Simulation summary

* Y3GaN4 (No. 44): DFT-HSE06 mean atomic volume 15.8 Å^3/atom
* full-Heusler VCo2Si (100), terminated by a half-occupied layer of Co, with VSi beneath: DFT-r2SCAN half the trace of the surface stress tensor (tensile positive) 3.5 N/m
* ordered TiGe0.5Si1.5 (No. 20): DFT-r2SCAN Re(ε) at 633 nm 7.1, imaginary relative permittivity (2nk) at 633 nm 21
* Co2MgCa2 (No. 71): DFT (LDA) magnetic moment 0.26 μB per atom
* ZnCu2Mg2 (No. 71): DFT-r2SCAN ε_2^inter(3 eV) 6.7, ε_2^inter(5 eV) 3.0
* molybdenum diphosphide (No. 36), neutral P vacancy (V_P), site 4a at 0 0.3 0.2, P-rich: DFT-r2SCAN defect formation enthalpy ΔH_f 3.11 eV
* SnInAg2Sb2 (No. 160), -1.5% uniaxial strain along [0001]: DFT-PBEsol lowest Γ-point phonon frequency excluding acoustic modes (imaginary reported as negative) 34.79 cm⁻¹
* Bi2CoTi4 (101) (No. 140), 8.7 Å film: HSEsol (remark: doubtful: it includes the strain energy of another functional's geometry) surface formation energy 1.73 J m-2
* PtNiY6 (No. 26): DFT-r2SCAN PDOS(E_F) of yttrium 4d orbitals per eV per atom of Y 0.93, PDOS(E_F) of nickel 3d orbitals per eV per atom of Ni 0.28, PDOS(E_F) of platinum 5d orbitals per eV per atom of Pt 0.11
* SnGeSe4 (P4122), temperature: 900, bands: hse06, carriers: holes, doping: 19: r2SCAN's bands fitted to HSE06's (with spin-orbit coupling) E_CBM − E_VBM of the bands used (HSE06+SOC) 0.53 eV
* ordered Ba0.8Ca0.2F2 (No. 87), valence-band holes: r2SCAN+SOC (remark: The holes are so heavy that they may hop rather than move in bands, which the calculation assumes) Seebeck coefficient at 900 K and a carrier concentration of 1e+18 cm⁻³ 914 μV/K, Seebeck coefficient at 900 K and a carrier concentration of 1e+19 cm⁻³ 717 μV/K, Seebeck coefficient at 900 K and a carrier concentration of 1e+20 cm⁻³ 518 μV/K, Seebeck coefficient at 900 K and a carrier concentration of 1e+21 cm⁻³ 320 μV/K
* NbCr2Te6 (No. 162): r2SCAN+rVV10 (remark: not the ground state) formation energy from the elements -0.39 eV atom⁻¹